Simulation summary

[HSE06 with spin–orbit coupling] Ag2HgGeTe3S (space group Cm), n-type carriers: Seebeck coefficient (1e+18 cm⁻³ doping, 600 K) = -403 μV K⁻¹, Seebeck coefficient (1e+19 cm⁻³ doping, 600 K) = -231 μV K⁻¹, Seebeck coefficient (1e+20 cm⁻³ doping, 600 K) = -124 μV K⁻¹
[HSE06 with spin–orbit coupling] CsBiO2 (space group C2/c), holes: Seebeck coefficient (1e+18 cm⁻³ doping, 600 K) = 754 μV K⁻¹, Seebeck coefficient (1e+19 cm⁻³ doping, 600 K) = 555 μV K⁻¹, Seebeck coefficient (1e+20 cm⁻³ doping, 600 K) = 358 μV K⁻¹, Seebeck coefficient (1e+21 cm⁻³ doping, 600 K) = 165 μV K⁻¹
[HSE06 with spin–orbit coupling] Sr2NbO3N (space group Cmcm), p-type conduction: Seebeck coefficient (1e+18 cm⁻³ doping, 600 K) = 588 μV K⁻¹, Seebeck coefficient (1e+19 cm⁻³ doping, 600 K) = 389 μV K⁻¹, Seebeck coefficient (1e+20 cm⁻³ doping, 600 K) = 193 μV K⁻¹, Seebeck coefficient (1e+21 cm⁻³ doping, 600 K) = 41 μV K⁻¹
[HSE06 with spin–orbit coupling] BaSi(PO4)2 (space group C2/m), n-type carriers: Seebeck coefficient (1e+18 cm⁻³ doping, 600 K) = -500 μV K⁻¹, Seebeck coefficient (1e+19 cm⁻³ doping, 600 K) = -304 μV K⁻¹, Seebeck coefficient (1e+20 cm⁻³ doping, 600 K) = -128 μV K⁻¹
[HSE06 with spin–orbit coupling] pyrite-type GeN2, p-type conduction: Seebeck coefficient (1e+18 cm⁻³ doping, 600 K) = 666 μV K⁻¹, Seebeck coefficient (1e+19 cm⁻³ doping, 600 K) = 468 μV K⁻¹, Seebeck coefficient (1e+20 cm⁻³ doping, 600 K) = 272 μV K⁻¹, Seebeck coefficient (1e+21 cm⁻³ doping, 600 K) = 100 μV K⁻¹
[HSE06 with spin–orbit coupling] SrSiTeO6 (space group P312), n-type carriers: Seebeck coefficient (1e+18 cm⁻³ doping, 600 K) = -508 μV K⁻¹, Seebeck coefficient (1e+19 cm⁻³ doping, 600 K) = -312 μV K⁻¹, Seebeck coefficient (1e+20 cm⁻³ doping, 600 K) = -136 μV K⁻¹
[HSE06 with spin–orbit coupling] In3SbS6 (space group P21/m), p-type conduction: Seebeck coefficient (1e+18 cm⁻³ doping, 600 K) = 703 μV K⁻¹, Seebeck coefficient (1e+19 cm⁻³ doping, 600 K) = 505 μV K⁻¹, Seebeck coefficient (1e+20 cm⁻³ doping, 600 K) = 308 μV K⁻¹, Seebeck coefficient (1e+21 cm⁻³ doping, 600 K) = 125 μV K⁻¹
[HSE06 with spin–orbit coupling] Sb4SiTe7 (space group P-3m1), electrons: Seebeck coefficient (1e+19 cm⁻³ doping, 600 K) = -163 μV K⁻¹, Seebeck coefficient (1e+21 cm⁻³ doping, 600 K) = -77 μV K⁻¹
[r2SCAN with spin–orbit coupling] Ag2HgSiS4 (space group I-42m), n-type carriers (remark: The undoped crystal's own electrons and holes change the coefficient by 10 μV/K or more up to 10¹⁸ per cm³ at 900 K, and the second set's often at heavier doping and lower temperature too. Those values hang on the gap, and on giving electrons and holes the same relaxation time. r2SCAN usually makes a gap too narrow. HSE06 gives these bands a gap of 1.53 eV): Seebeck coefficient (1e+18 cm⁻³ doping, 600 K) = -383 μV K⁻¹, Seebeck coefficient (1e+19 cm⁻³ doping, 600 K) = -196 μV K⁻¹, Seebeck coefficient (1e+20 cm⁻³ doping, 600 K) = -73 μV K⁻¹
[HSE06 with spin–orbit coupling] Na2BaSi2O6 (space group P21), p-type conduction: Seebeck coefficient (1e+18 cm⁻³ doping, 600 K) = 763 μV K⁻¹, Seebeck coefficient (1e+19 cm⁻³ doping, 600 K) = 564 μV K⁻¹, Seebeck coefficient (1e+20 cm⁻³ doping, 600 K) = 366 μV K⁻¹, Seebeck coefficient (1e+21 cm⁻³ doping, 600 K) = 174 μV K⁻¹
[HSE06 with spin–orbit coupling] HgGa2Se2 (space group R-3m), n-type carriers: Seebeck coefficient (1e+18 cm⁻³ doping, 600 K) = -543 μV K⁻¹, Seebeck coefficient (1e+19 cm⁻³ doping, 600 K) = -347 μV K⁻¹, Seebeck coefficient (1e+20 cm⁻³ doping, 600 K) = -169 μV K⁻¹, Seebeck coefficient (1e+21 cm⁻³ doping, 600 K) = -67 μV K⁻¹
[DFT-HSE06] KTbGeS4 (space group P21), p-type conduction: Seebeck coefficient (1e+18 cm⁻³ doping, 600 K) = 647 μV K⁻¹, Seebeck coefficient (1e+19 cm⁻³ doping, 600 K) = 449 μV K⁻¹, Seebeck coefficient (1e+20 cm⁻³ doping, 600 K) = 253 μV K⁻¹, Seebeck coefficient (1e+21 cm⁻³ doping, 600 K) = 88 μV K⁻¹
[HSE06 with spin–orbit coupling] SrSnP (space group P4/nmm), p-type conduction: Seebeck coefficient (1e+20 cm⁻³ doping, 600 K) = -5 μV K⁻¹, Seebeck coefficient (1e+21 cm⁻³ doping, 600 K) = -8 μV K⁻¹
[HSE06 with spin–orbit coupling] Ba2H3Br (space group P-3m1), holes: Seebeck coefficient (1e+18 cm⁻³ doping, 600 K) = 552 μV K⁻¹, Seebeck coefficient (1e+19 cm⁻³ doping, 600 K) = 354 μV K⁻¹, Seebeck coefficient (1e+20 cm⁻³ doping, 600 K) = 159 μV K⁻¹, Seebeck coefficient (1e+21 cm⁻³ doping, 600 K) = 25 μV K⁻¹
[HSE06 with spin–orbit coupling] ZnGeF6 (space group R-3), p-type conduction (remark: The holes are so heavy that they may hop rather than move in bands, which the calculation assumes): Seebeck coefficient (1e+18 cm⁻³ doping, 600 K) = 902 μV K⁻¹, Seebeck coefficient (1e+19 cm⁻³ doping, 600 K) = 704 μV K⁻¹, Seebeck coefficient (1e+20 cm⁻³ doping, 600 K) = 505 μV K⁻¹, Seebeck coefficient (1e+21 cm⁻³ doping, 600 K) = 307 μV K⁻¹
[HSE06 with spin–orbit coupling] Ba5Bi2O2 (space group C2/m), electrons: Seebeck coefficient (1e+18 cm⁻³ doping, 600 K) = -616 μV K⁻¹, Seebeck coefficient (1e+19 cm⁻³ doping, 600 K) = -419 μV K⁻¹, Seebeck coefficient (1e+20 cm⁻³ doping, 600 K) = -231 μV K⁻¹, Seebeck coefficient (1e+21 cm⁻³ doping, 600 K) = -90 μV K⁻¹